First-principles data

nickel monosilicide (NiSi) (No. 59) was studied in LDA, where its minimum optical phonon frequency ω<sub>min</sub> at the Γ point (imaginary modes negative) equals 182.2 1/cm.
Within r²SCAN, Tc2O2F3 (C2/c) is found to have an E<sub>f</sub> of -2.04 eV atom⁻¹.
Conduction-band electrons in Ba<sub>2</sub>Nb<sub>6</sub>O<sub>15</sub>(TeO<sub>3</sub>)<sub>2</sub> (No. 12) was studied in r2SCAN + spin-orbit coupling, where its Seebeck coefficient (1e+18 cm⁻³ doping, 300 K) equals -656 uV/K, its Seebeck coefficient (1e+19 cm⁻³ doping, 300 K) equals -459 uV/K, its Seebeck coefficient (1e+20 cm⁻³ doping, 300 K) equals -270 uV/K and its Seebeck coefficient (1e+21 cm⁻³ doping, 300 K) equals -98 uV/K.
Within r²SCAN, Ti<sub>5</sub>Si<sub>3</sub> on Si(110), with Ba segregation is found to have an interfacial energy γ of 0.75 J m⁻².
Within GGA-PBEsol, AuAg<sub>5</sub> (No. 189) is found to have a ρ<sub>0</sub> × λ (∥ c) of 9.556 10⁻¹⁶ Ω m².
Sr<sub>2</sub>SnI<sub>3</sub> (No. 164) was studied in r2SCAN+rVV10 (remark: the crystal is unstable), where its decomposition energy for loss of solid I equals 2.08 eV per I atom.
Within r2SCAN with HSE06 band edges, a F self-interstitial (F<sub>i</sub>) in lithium hexafluoroarsenate(V) (LiAsF<sub>6</sub>) (No. 148) is found to have a zero-phonon line energy E<sub>ZPL</sub> for capture of a hole by the defect with charge -1 of 4.83 eV, a lattice relaxation energy for hole capture by the -1 charge state of 2.52 eV, a mean phonon energy of the q → q + 1 hole-capture transition with q = -1 of 28 meV, a Huang–Rhys factor (lower bound) for hole capture in the -1 charge state of 89.4, a classical activation energy for non-radiative capture of a hole by the defect with charge -1 of 0.53 eV and an emission peak energy for radiative hole capture in charge state -1 of 2.31 eV.
Within r²SCAN, SrAuCd (No. 62) is found to have a cell volume per atom of 26.1 Å^3/atom.
Within HSE06, ordered In<sub>0.25</sub>Al<sub>0.75</sub>As<sub>0.25</sub>P<sub>0.25</sub>Sb<sub>0.5</sub> (No. 24) (lattice fixed to that of InGa<sub>3</sub>AsPSb<sub>2</sub>) is found to have a theoretical E<sub>g</sub>^dir of 1.716 eV.
Within r2SCAN+rVV10, C6H13NO3 (P-1) is found to have a ratio of bulk modulus to shear modulus of 1.94, a speed of sound (longitudinal) of 3.76 km s⁻¹, a v<sub>t</sub> of 2.08 km s⁻¹, an average elastic wave velocity v<sub>m</sub> of 2.31 km s⁻¹, a Debye temperature of 346 K and a glass limit of κ<sub>lat</sub> of 1.1 W/mK.
YbIrSi (No. 62) was studied in r²SCAN, where its DOS at E<sub>F</sub> equals 1.54 per eV per atom.
Within r²SCAN, La3Ga2Si4 (C2/m) is found to have an interband part of Im ε(ω) at a photon energy of 0.5 eV of 57, an interband part of Im ε(ω) at a photon energy of 0.75 eV of 37, an interband part of Im ε(ω) at a photon energy of 1 eV of 27, an interband part of Im ε(ω) at a photon energy of 1.25 eV of 26, an interband part of Im ε(ω) at a photon energy of 1.5 eV of 23 and an interband part of Im ε(ω) at a photon energy of 2 eV of 16.
ZrTaN<sub>2</sub> (No. 51) was studied in GGA-PBEsol, where its electronic density of states near the Fermi level (within about 0.2 eV) equals 0.401 states/eV per atom, its G<sub>H</sub> equals 169.9 GPa, its modulus of elasticity (Hill average) equals 430.8 GPa, its Voigt-Reuss-Hill Poisson ratio ν<sub>VRH</sub> equals 0.268, its longitudinal sound velocity v<sub>l</sub> (polycrystalline) equals 6.891 km s⁻¹ and its polycrystalline transverse sound velocity equals 3.880 km s⁻¹.
LiAcI<sub>4</sub> (No. 12) was studied in r2SCAN+rVV10, where its energy above the hull (EAH) equals 101 meV atom⁻¹, its cohesive energy per atom equals 3.46 eV atom⁻¹, its density ρ equals 4.89 g/cm^3 and its formation energy E<sub>f</sub> calculated with spin–orbit coupling (SOC) equals -1.569 eV atom⁻¹.
Within r2SCAN + spin-orbit coupling, BiMgGaS<sub>4</sub> (No. 74) is found to have a VB spin splitting of 0.00 meV, a spin-splitting parameter α of the valence band of 0.00 eV Å, a SOC-induced conduction-band spin splitting of 0.00 meV and a conduction-band spin-splitting constant α of 0.00 eV Å.
Within r2SCAN+rVV10 with HSE06 band edges, S on In's site in InGaS3 (Cmc21) (in the growth that favours it most) is found to have an E<sub>f</sub>(q = 0, E<sub>F</sub> = E<sub>VBM</sub>) of 1.62 eV and an E<sub>f</sub>(q = -1, E<sub>F</sub> = E<sub>VBM</sub>) of 3.00 eV.